Simulation summary

| Crystal | Space group | System | Theory | Remark | Result |
|---|---|---|---|---|---|
| cubic Ca2NiO4 | Fd-3m, no. 227 | - | HSE06 | - | theoretical energy band gap 0.0 eV |
| tetragonal MgHgZn2Se4 | I-42m, no. 121 | Mn dopant on a Mg site (MnMg) | r2SCAN+rVV10 with HSE06 band edges | - | ZPL energy for electron capture by the +1 charge state 1.76 eV; Franck–Condon shift for electron capture at charge +1 0.20 eV; mean phonon energy of the q → q − 1 electron-capture transition with q = +1 21 meV; emission peak energy for radiative electron capture in charge state +1 1.56 eV |
| rhombohedral CdNiC2O6 | R-3, no. 148 | biaxial ε_∥ = -2%, (0001) plane | PBEsol+DMFT | - | largest lasting magnetic moment of any d shell in the paramagnetic regime 1.869 μB; max. d-shell μ_inst 1.903 μB |
| trigonal Ni3Ag6Sn2Bi | P3m1, no. 156 | - | PET-OMat-S (machine-learned potential) | - | enthalpy of formation 0.1 eV/atom |
| trigonal In7Zn2 | P-31m, no. 162 | at the lattice parameters of In7Pb2 | HSE12s | without LO-TO splitting | maximum zone-center phonon frequency (no LO-TO splitting) 92 cm^-1 |
| orthorhombic CaFeO3 | - | (121) surface plane | r2SCAN | - | E_surf 1.0 J/m^2 |
| Zr0.75Ti0.25O2 | P21/c, no. 14 | disordered solid solution | r2SCAN | - | enthalpy of formation -3.6 eV/atom |
| cubic Li4(BH4)(NH2)3 | I213, no. 199 | - | r2SCAN | - | 1D u_rms(Li) at 0 K 0.093 Å; 1D u_rms(B) at 0 K 0.081 Å; 1D u_rms(N) at 0 K 0.073 Å; 1D u_rms(H) at 0 K 0.162 Å |